Calculated properties

According to r2SCAN meta-GGA, La3Au4In2 [C2/m] has a density of states at the Fermi level with spin-orbit coupling of 0.62 per eV per atom.
According to r2SCAN meta-GGA, AuCuMg2Sc2Zn2 [#115] has a density of states at the Fermi level with spin-orbit coupling of 0.48 per eV per atom.
At the r2SCAN meta-GGA level, Ni5RuPt6 [Immm] shows a density of states at the Fermi level with spin-orbit coupling of 0.99 per eV per atom and an atomisation energy per atom including spin-orbit effects of 5.07 eV atom⁻¹.
According to r²SCAN+rVV10, AgHg2InSe4 [I-42m] has a density of states at the Fermi level with spin-orbit coupling of 0.00 per eV per atom.